First-principles data

At the r2SCAN+rVV10 level, trigonal Sr3TeSe2 in P-3m1 shows a phonon entropy Sph(50 K) of 34.8 J/(mol K), a phonon entropy Sph(100 K) of 102.0 J/(mol K), a phonon entropy Sph(200 K) of 193.8 J/(mol K), a phonon entropy Sph(298 K) of 251.4 J/(mol K), a phonon entropy Sph(600 K) of 354.6 J/(mol K) and a phonon entropy Sph(1000 K) of 430.8 J/(mol K).